r2SCAN+rVV10 run on A15 W(100)/cubic SrTe(100) stack (remark: this method failed a lab check: work of separation) finished: interface separation energy = 1.45 J m⁻²
r2SCAN+rVV10 run on LiSn2Te3(10-13) surface (P-3m1) finished: surface formation energy = 0.38 J m⁻²
Boltzmann transport at a constant relaxation time (r2SCAN's bands fitted to HSE06's, with spin-orbit coupling) run on Mg5CdS6 (P31m), temperature: 600, bands: hse06, doping: 21 finished: maximum n-type power factor at 600 K (τ = 10 fs) = 5.8 μW/(cm K²), maximum n-type power factor along the best axis at 600 K (τ = 10 fs) = 5.9 μW/(cm K²), n-type power factor anisotropy at 600 K (best-axis peak over worst-axis value at the same doping) = 1.0, Seebeck coefficient at 600 K and a hole concentration of 10²¹ cm⁻³ in the constant relaxation time approximation = 166.4 uV/K, hole conductivity effective mass at p = 10²¹ cm⁻³ and 600 K = 2.38 mₑ, p-type Fermi surface complexity factor Nv*K* (10²¹ cm⁻³, 600 K) = 1.8
r²SCAN run on U2Pt2Sn (P42/mnm) finished: net magnetization = 0.02 Bohr magnetons per atom
r²SCAN run on antiperovskite Ti3TlN finished: C11 = 254 GPa, C12 = 103 GPa, C44 = 70.4 GPa
r²SCAN run on ditungsten trinitride (Cm), neutral vacancy on the nitrogen sublattice (site 2 of 4), 30-atom cell finished: average outward displacement of the defect's nearest neighbors = 0.036 Å, largest host-atom relaxation distance = 0.100 Å
r2SCAN+U run on α-cobalt(II) metavanadate(001) surface (C2/m), top layer O, then V finished: vertical relaxation of surface oxygen (negative towards the centre of the slab) = 0.11 Å
r²SCAN run on MgPd3Au12 (P4/mmm) finished: plasma frequency ωp = 6.31 eV, RMS Fermi velocity = 8.94 ×10⁵ m/s, ρλ = 11.9 ×10⁻¹⁶ Ω m², ħω_p,min = 6.25 eV, max. plasma freq. = 6.34 eV, ρλ along the most favorable axis = 11.8 ×10⁻¹⁶ Ω m²
BLYP run on CsNaOsO4 (I-4) finished: CBM effective mass = 3.92 mₑ
r2SCAN+rVV10 run on SrPb2I6 (C2/m) finished: average Bader volume per Sr atom = 20.3 Å^3, average Bader volume per Pb atom = 26.9 Å^3, average Bader volume per I atom = 52.1 Å^3
r²SCAN run on Mg4Ag2ZnGa2 (P-1) finished: bulk resistivity times mean free path along the axis where the product is largest = 19.5 ×10⁻¹⁶ Ω m²
r2SCAN+rVV10 run on molybdenum oxide tetrachloride (P-1) finished: calculated band gap = 1.57 eV